First-principles data

PBEsol gives CsTaO3 (cesium tantalate) (space group R-3) a conventional cell volume (hexagonal axes, Z = 6) of 529.8 Å³ and a volume per atom of 17.66 Å³.

r²SCAN+rVV10 predicts that ZrAl2Ge (space group I4/mmm) has a cell volume V (8 atoms) of 137.3 Å³.

revTPSS gives ZrTa5C6 (space group P-3m1) a conventional cell volume (12 atoms) of 135.8 Å³.

PET-OMat-S (machine-learned potential) gives BaMoSe3 (space group Pm-3m) a cell volume (Z = 1) of 129.8 Å³.

MACE-MPA-0 (machine-learned potential) gives Cs2IrCl4Br2 (space group I4/mmm) a unit cell volume of 628.6 Å³ and a number of formula units Z of 2.

PBEsol gives Co2AgCu2 (space group C2/m) a unit cell volume of 121.2 Å³ and a number of atoms in the cell of 10.

r2SCAN predicts that Zn4S2SeTe (space group I-4) has a volume of the conventional unit cell of 358.1 Å³, a number of formula units Z of 2 and a volume per atom of 22.38 Å³.

PET-OMat-S (machine-learned potential) gives Mg3Ta2NbN6 (space group C2/m) a cell volume of 254.8 Å³ and a number of formula units Z of 2.